Simulation summary

With r2SCAN meta-GGA, we obtain for monoclinic ordered RbTe<sub>0.75</sub>Se<sub>0.25</sub> in Pm, No. 6 (-1.5% biaxial strain parallel to (001)) a hole eff. mass (directional harmonic avg.) of 0.660 mₑ, an E<sub>strained</sub> − E<sub>unstrained</sub> of 1.616 meV per atom and a mean in-plane stress σ<sub>∥</sub> (positive = tensile) of -0.449 GPa. With r²SCAN+D3(BJ), we obtain for cubic Cd<sub>6</sub>HfO<sub>8</sub> in Fm-3m, No. 225 a hole eff. mass (directional harmonic avg.) of 0.850 mₑ. Calculations on monoclinic C<sub>2</sub>H<sub>2</sub>N<sub>6</sub>O<sub>4</sub> in P2<sub>1</sub>/c, No. 14 (under 2 GPa) with r²SCAN+D3(BJ) (remark: doubtful: two programs disagree under rVV10) yield a hole eff. mass (directional harmonic avg.) of 5.101 mₑ. With r2SCAN meta-GGA, we obtain for Pb2HgSn2S5 in R-3m a hole eff. mass (directional harmonic avg.) of 0.387 mₑ. With r2SCAN meta-GGA, we obtain for monoclinic SrGaTaO<sub>5</sub> in C2/c, No. 15 (uniaxial ε_[010] = +1.5%, ε<sub>⊥</sub> = 0) a hole eff. mass (directional harmonic avg.) of 2.519 mₑ, an E<sub>strained</sub> − E<sub>unstrained</sub> of 2.285 meV per atom and a stress along the uniaxial loading direction (positive for tension) of 3.825 GPa. Calculations on Mo2Se3Te in P-6m2 with rVV10 yield a hole eff. mass (directional harmonic avg.) of 0.871 mₑ, a Voigt–Reuss–Hill shear modulus of 29.78 GPa, a Hill-averaged Young's modulus of 73.85 GPa, an elastic tensor component C<sub>11</sub> of 149.0 GPa and an elastic tensor component C<sub>12</sub> of 38.13 GPa. Calculations on orthorhombic Cd<sub>4</sub>MgSe<sub>4</sub>Te in Imm2, No. 44 with HSE06 hybrid DFT (remark: doubtful) yield a hole eff. mass (directional harmonic avg.) of 0.350 mₑ. Calculations on trigonal In<sub>4</sub>Al<sub>2</sub>PAs<sub>5</sub> in P3m1, No. 156 with revTPSS yield a hole eff. mass (directional harmonic avg.) of 0.116 mₑ. Calculations on cubic Na<sub>3</sub>BiS<sub>4</sub> in I-43m, No. 217 with r2SCAN meta-GGA yield a hole eff. mass (directional harmonic avg.) of 0.996 mₑ. With r²SCAN+D3(BJ), we obtain for InSbCl6 in P312 a hole eff. mass (directional harmonic avg.) of 1.880 mₑ. With DFT (PBEsol), we obtain for orthorhombic CuBiHfS<sub>4</sub> in Imma, No. 74 (remark: doubtful: the gap is so narrow that the bands may be inverted) a hole eff. mass (directional harmonic avg.) of 0.609 mₑ. Calculations on MgCd4S2Te3 in R3m with TASK yield a hole eff. mass (directional harmonic avg.) of 0.387 mₑ. Calculations on B2Se2ClF in Amm2 with rVV10 yield a hole eff. mass (directional harmonic avg.) of 0.776 mₑ, a maximum zone-centre phonon frequency ω<sub>max</sub> of the modelled cell of 1270 cm^-1 and a ΔH<sub>mix</sub> relative to BSeF (Amm2) and BSeCl (Amm2) of 1.529 meV per atom. With r²SCAN+D3(BJ), we obtain for monoclinic Y<sub>2</sub>In<sub>2</sub>Se<sub>5</sub>S in Cm, No. 8 a hole eff. mass (directional harmonic avg.) of 0.516 mₑ, a maximum zone-centre phonon frequency ω<sub>max</sub> of the modelled cell of 284.4 cm^-1 and a ΔH<sub>mix</sub> relative to YInSe<sub>3</sub> (P3m1) and YInS<sub>3</sub> (P3m1) of 23.96 meV per atom. Calculations on HgPb2Cl4 in C2/m with rev-vdW-DF2 yield a hole eff. mass (directional harmonic avg.) of 0.574 mₑ, a Voigt–Reuss–Hill shear modulus of 3.60 GPa, a Hill-averaged Young's modulus of 9.45 GPa, a polycrystalline Poisson's ratio ν (Hill average) of 0.315 and a longitudinal acoustic velocity (polycrystalline average) of 1.645 km/s. With DFT-LDA, we obtain for monoclinic SrLa<sub>2</sub>SnO<sub>6</sub> in P2<sub>1</sub>/c, No. 14 (remark: doubtful) a hole eff. mass (directional harmonic avg.) of 1.733 mₑ.